crystal; symmetry; theory; result
NiAlSi; P4/nmm; r2SCAN; "cell volume V (6 atoms) 82.80 Å³; volume per atom 13.80 Å³"
tetragonal InRh₂Zn; P4/mmm, #123; HSE06; cell volume V (Z = 1) 59.34 Å³
SnGe5; Imm2; PBEsol; cell volume V (Z = 2) 296.7 Å³
orthorhombic AsIn₄PSb₂; Amm2, #38; PBEsol; cell volume V (16 atoms) 488.6 Å³
monoclinic Br₂Cl₄HfRb₂; C2/m, #12; PET-OMat-S (machine-learned potential); "cell volume V 612.3 Å³; number of atoms in the cell 18"
orthorhombic BaH₈Ni₂Sr₃; Amm2, #38; PBEsol; "cell volume V (28 atoms) 404.1 Å³; volume per atom 14.43 Å³"
hexagonal BaNbS₃; P6₃/mmc, #194; PBEsol; "cell volume V (Z = 2) 225.0 Å³; volume per atom 22.50 Å³"
orthorhombic AsK₂PSi; Ima2, #46; PBEsol; "cell volume V 557.6 Å³; number of formula units Z 4; volume per atom 27.88 Å³"
tetragonal AgNi₂O₁₂Pb₂V₃; I4₁/acd, #142; r2SCAN+U; "cell volume V 2045 Å³; number of atoms in the cell 160"
Cs4Na2PAs; P-6m2; PBEsol; "cell volume V 303.2 Å³; number of formula units Z 1; volume per atom 37.90 Å³"
Rb2SBr4; I4/mmm; optB88-vdW; "cell volume V 507.5 Å³; number of formula units Z 2"
tetragonal C₅Si₃Zr₂; I-4m2, #119; BEEF-vdW; "cell volume V 254.4 Å³; number of formula units Z 2; volume per atom 12.72 Å³"
monoclinic PbSeSnTe; P2₁/m, #11; PET-MAD-S 1.6 (machine-learned potential); cell volume V (8 atoms) 251.7 Å³
cubic MnAl (manganese aluminum); Pm-3m, #221; PET-OMat-S (machine-learned potential); cell volume V (Z = 1) 25.32 Å³
Ba4ZnO2N2; I4/mmm; r2SCAN+rVV10; "cell volume V 388.3 Å³; number of formula units Z 2"
orthorhombic Al₂BiO₈Sb; Cmmm, #65; PBEsol; "cell volume V 258.2 Å³; number of formula units Z 2"
rhombohedral Ag₂AlBa; R-3m, #166; PET-MAD-S 1.6 (machine-learned potential); "cell volume V (hexagonal axes) 327.1 Å³; number of formula units Z 3"
hexagonal Be₃N₂ (beryllium nitride); P6₃/mmc, #194; PBEsol; "cell volume V (Z = 2) 67.69 Å³; volume per atom 6.769 Å³"
rhombohedral MgSe₂Sn; R-3m, #166; PET-OMat-S (machine-learned potential); "cell volume V (hexagonal axes) 295.1 Å³; number of atoms in the cell 12"
hexagonal AgAu₄Mg₂Pb; P6₃/mmc, #194; r2SCAN; cell volume V (Z = 2) 313.9 Å³
rhombohedral Cu₅Ni₂Sc₃Zn₄; R-3m, #166; r2SCAN; cell volume V (hexagonal axes, 42 atoms) 582.5 Å³
tetragonal AgAs₂In₃Se₂; P-4m2, #115; r2SCAN+rVV10; "cell volume V (8 atoms) 223.1 Å³; volume per atom 27.89 Å³"
Cd6SeS2Te3; P31m; PBE+D3(BJ); "cell volume V (12 atoms) 366.6 Å³; volume per atom 30.55 Å³"
tetragonal Co₃Si₅W; I-4m2, #119; r2SCAN; cell volume V (Z = 2) 236.5 Å³
orthorhombic Ga₂LaP₃; Amm2, #38; r2SCAN+rVV10; cell volume V (Z = 26) 3538 Å³
monoclinic C₆H₄BrNO₃; P2₁/c, #14; HSE06+D3; cell volume V (Z = 4) 738.9 Å³
trigonal AsCaO₆Sb; P312, #149; PBE+D3; cell volume V (Z = 1) 117.8 Å³
orthorhombic Ru₃Y₃Zn₈; Immm, #71; r2SCAN; cell volume V (28 atoms) 481.0 Å³
rhombohedral FeLi₂Ni₃O₈; R-3m, #166; MACE-MPA-0 (machine-learned potential); "cell volume V (hexagonal axes, 42 atoms) 411.1 Å³; volume per atom 9.788 Å³"
TaN; P63/mmc; r2SCAN; "cell volume V 42.38 Å³; number of formula units Z 2"
kambaldaite (NaNi₄(CO₃)₃(OH)₃·3H₂O); -; r2SCAN+U+rVV10; "cell volume V 553.0 Å³; number of formula units Z 2; volume per atom 8.640 Å³"
tetragonal CoIn₃; P4₂/mnm, #136; PBEsol; cell volume V (Z = 4) 319.7 Å³